Computed values

1. Th5OsPt4 [I4/m]: r2SCAN+rVV10 unit cell volume 506.2 Å³, number of formula units Z 2
2. ZrNbRh6 [P63/mmc]: DFT (r2SCAN) unit cell volume 236.8 Å³, number of atoms in the cell 16
3. FrRb3Te2 [P-4m2]: hybrid DFT (HSE06) unit cell volume (6 atoms) 330.6 Å³, volume per atom 55.10 Å³
4. monoclinic Co2CsF7 [P2/c, monoclinic]: r2SCAN+U unit cell volume (20 atoms) 296.8 Å³
5. rhombohedral Al2InO6Sc [R3, rhombohedral]: DFT (PBEsol) unit cell volume (hexagonal axes, 30 atoms) 299.3 Å³, volume per atom 9.978 Å³
6. rock-salt SnTe [Fm-3m]: DFT-LDA unit cell volume 247.3 Å³, number of formula units Z 4
7. orthorhombic MoTi [Pmm2, orthorhombic]: DFT (r2SCAN) unit cell volume (Z = 4) 128.2 Å³, volume per atom 16.02 Å³
8. orthorhombic BiLa2O4SbTe2 [Amm2, orthorhombic]: MACE-MPA-0 (machine-learned potential) unit cell volume 421.0 Å³, number of atoms in the cell 20, volume per atom 21.05 Å³
9. orthorhombic As2GaIn [Pmc21, orthorhombic]: vdW-DF3-opt2 unit cell volume 207.9 Å³, number of formula units Z 2
10. monoclinic AgBPt2 [P21/m, monoclinic]: DFT (r2SCAN) unit cell volume 110.8 Å³, number of formula units Z 2
11. tetragonal Cu2MoO3 [P4mm, tetragonal]: DFT (r2SCAN) unit cell volume 1026 Å³, number of formula units Z 13
12. trigonal C3Si2Sn [P3m1, trigonal]: revTPSS unit cell volume 75.30 Å³, number of atoms in the cell 6